Calculated properties

MACE-MPA-0 (machine-learned potential) predicts that scheelite-type AgTcO4 has a unit cell volume (24 atoms) of 361.7 Å³. DFT-PBEsol gives Ta2NbN3 [P-62c, hexagonal] a volume of the unit cell of 134.8 Å³ and a number of atoms in the cell of 12. DFT-PBEsol gives Ga4AlP3As2 [R3m, rhombohedral] a unit-cell volume (hexagonal axes) of 634.7 Å³ and a number of atoms in the cell of 30. MACE-MPA-0 (machine-learned potential) gives AlSb [F-43m, cubic] a unit-cell volume (Z = 4) of 239.3 Å³. DFT-PBEsol predicts that Rh4Ni3PtGe4 [P-43m, cubic] has a volume of the unit cell of 175.1 Å³ and a number of atoms in the cell of 12. DFT-r2SCAN gives trigonal PtBi2 [P31m, trigonal] a volume of the unit cell (Z = 3) of 241.4 Å³. DFT-r2SCAN gives ThTc2Al10 [Cmcm] a unit cell volume of 867.4 Å³ and a number of atoms in the cell of 52. DFT-PBEsol gives Sr2Y2AgAuSe6 [Amm2, orthorhombic] a cell volume V of 588.5 Å³, a number of atoms in the cell of 24 and a volume per atom of 24.52 Å³. PET-MAD-S 1.6 (machine-learned potential) gives CaZn2PAs [P2/m, monoclinic] a unit cell volume of 107.9 Å³ and a number of formula units Z of 1. DFT-PBEsol predicts that KTaN2 [Fd-3m, cubic] has a unit cell volume of 691.5 Å³, a number of atoms in the cell of 32 and a volume per atom of 21.61 Å³. DFT-PBE predicts that GaN [P63/mmc] has a unit-cell volume of 40.00 Å³ and a number of atoms in the cell of 4. DFT-r2SCAN gives PdB [Pnma] (remark: doubtful: it relaxed to a cell whose proportions differ from the given one's by over 8%) a volume of the unit cell (Z = 4) of 85.77 Å³. DFT (LDA) predicts that Ge2SSe [Pmn2_1, orthorhombic] has a unit-cell volume (8 atoms) of 161.4 Å³ and a volume per atom of 20.18 Å³. DFT-PBEsol gives Rb2AuAgTe2 [C2/m, monoclinic] a unit-cell volume (Z = 2) of 478.1 Å³ and a volume per atom of 39.84 Å³. GFN1-xTB (tight binding) gives Al5GaP2As4 [Cm, monoclinic] a cell volume of 522.2 Å³ and a number of formula units Z of 2. DFT-r2SCAN gives YPd4P2 [P4_2/mnm, tetragonal] a cell volume of 223.4 Å³ and a number of formula units Z of 2.